{"compound": "Ga3NPAs", "space_group": "Imm2", "method": "LDA", "volume [Å^3/atom]": 17.4}